Simulation summary

[DFT-r2SCAN] WTi₄C₄ in No. 87: shear modulus = 157 GPa, modulus of elasticity in tension = 386 GPa
[Boltzmann equation in r²SCAN+rVV10, with Hg's mass set to 9] HgMgTe₂ in No. 122, temperature: 300, mass of: Hg, mass: 9.0: orientation-averaged phonon thermal conductivity at 300 K from the Boltzmann transport equation using r²SCAN and a modified mass for one element = 2.56 W/(m K), largest eigenvalue of κ_lat (r2SCAN, phonon BTE, T = 300 K, one element's mass altered) = 2.63 W/(m K), κ_lat along the lowest-conductivity axis (T = 300 K, BTE, r²SCAN, mass of one atomic species changed) = 2.41 W/(m K), κL,max/κL,min at 300 K (r²SCAN, BTE, mass of one element modified) = 1.09, r2SCAN BTE isotope-pure κph at T = 300 K, averaged over directions, with one element assigned a different mass = 2.58 W/(m K), mean relative phonon linewidth at 300 K (BTE, r2SCAN, one element's mass changed) = 7.17 %
[DFT-r2SCAN] TcSn₂O₆ in No. 162: D_calc = 6.91 g/cm³, cohesive energy per atom = 4.96 eV/atom
[r²SCAN+rVV10 with HSE06 band edges] cubic C(111)/cubic Si(111) heterojunction: conduction band offset of the film with respect to the substrate = 3.25 eV [experiment: C on Si: Schottky barrier for electrons 0.55 eV (lightly doped n-type, diode saturation current)]